Simulation summary

[r2SCAN] Mg4RhAg [P4/mmm]: resistivity from phonons at 300 K (in the basal plane) = 5.626 μΩ cm, resistivity from phonons at 300 K (along c) = 6.886 μΩ cm, electron-phonon coupling constant λ = 0.182, electrons' mean free path at 300 K = 24.90 nm
[r2SCAN] Ni2BeSi [Fm-3m], (331) surface, no spin: surface energy = 1.91 J/m2
[r2SCAN] cubic Pd3EuS4 [Pm-3n]: absorption of a small sphere in water (400 to 700 nm) = 15 μm²/μm³, absorption of a small sphere in water (700 to 1350 nm) = 4.1 μm²/μm³
[r2SCAN] hexagonal HfPo [P6_3/mmc]: interband ε2 (0.5 eV) = 44, interband ε2 (0.75 eV) = 42, interband ε2 (1 eV) = 37, interband ε2 (1.25 eV) = 32, interband ε2 (1.5 eV) = 27, interband ε2 (2 eV) = 23
[PBEsol] α-PbO2-type GeO2: lowest optical phonon at the zone centre (negative if imaginary) = 189.2 cm⁻¹
[SCAN+rVV10] trigonal Al2Mg2Se5 [P-3m1], under 3 GPa pressure: volume = 21.8 Å³/atom
[r2SCAN] wurtz-stannite MgCu2SiSe4: powder d = 6.90 pm/V, largest d with pump and harmonic polarised alike = 15.3 pm/V, Miller ratio = 0.031 pm/V
[r2SCAN] hexagonal IrRbO3 [P6_3/mmc]: largest atomic moment = 0.38 μB, magnetisation = 0.01 T, lead of parallel spins over the best other order = -4 meV per magnetic atom